Computed values

[PBEsol] Ti4MoN4 [I4/m, No. 87]: square-wire resistivity ρ (w = 8 nm, T = 300 K) = 32.8 uOhm cm